First-principles data

With r²SCAN, we obtain for the (001) face of Sc5IrIn4 (No. 123) (outermost layer In, subsurface Sc, In, Sc, In and Sc) a work function of 4.03 eV.
Calculations on an isolated Cu solute atom in Ti6O (No. 163) with r²SCAN (remark: it replaces Ti) yield an E_sol at the solubility limit of 1.37 eV and a misfit volume ΔV of -3.4 Å³ per solute atom.
With r²SCAN, we obtain for the (100) face of BaCu8P4 (No. 2) (15.1 Å film) a surface energy of 1.02 J m-2.
With r2SCAN+rVV10, we obtain for CrGeTe3 (R-3) an energy barrier for interlayer sliding of 1.89 meV/Å² and a sliding energy barrier (higher value if there are two interlayer gaps) of 1.89 meV/Å².
With r²SCAN, we obtain for LiScNiSi (No. 216) a Sc 3d orbital occupancy per atom of 2.1, an occupied Sc 3d band centre relative to the VBM of -2.02 eV, a Ni 3d orbital occupancy per atom of 8.9, an occupied Ni 3d band centre relative to the VBM of -2.05 eV, a Si 3p orbital occupancy per atom of 3.6 and an occupied Si 3p band centre relative to the VBM of -2.97 eV.
Calculations on a film with its surfaces parallel to the (11-20) planes of Ti2InN (about 9 Å thick (on the ordered crystal's own axes), with Tl for the outermost In) with MS1 yield a calculated band gap of 0.00 eV.
With optB86b-vdW, we obtain for Ta4VFe5 (No. 123) a near-Fermi-level density of states (DOS, window half-width ≈ 0.2 eV) of 0.893 states/eV per atom, a spin polarization near the Fermi level of 66.98 % and a highest spin magnetic moment among all atomic sites of 1.243 Bohr magnetons.
Calculations on Ba(XeF2)5(AsF6)2 (Fmmm) with r²SCAN yield an E_above_hull of 0.0 meV per atom, an atomisation energy per atom of 2.59 eV atom⁻¹, a mass density of 4.09 g cm⁻³ and a SOC-corrected formation energy of -1.700 eV atom⁻¹.
With r²SCAN, we obtain for the (01-13) face of Sc5O4 (No. 164) a work function of 2.32 eV.
With r²SCAN, we obtain for Mg5Ag5Ga2 (No. 12) a resistivity × MFP, worst axis of 17.1 ×10⁻¹⁶ Ω m².
Calculations on Rb3NbSeTe3 (R3m) with GGA-PBEsol (remark: without LO-TO splitting) yield a maximum zone-center phonon frequency (no LO-TO splitting) of 315 cm⁻¹.
With r²SCAN, we obtain for Y12Co5Ga (Immm) an Y 4d orbital occupancy per atom of 2.1, an occupied Y 4d band center relative to the Fermi level of -1.44 eV, a Co 3d orbital occupancy per atom of 7.9, an occupied Co 3d band center relative to the Fermi level of -1.92 eV, a Ga 4s orbital occupancy per atom of 1.2 and an occupied Ga 4s band center relative to the Fermi level of -5.94 eV.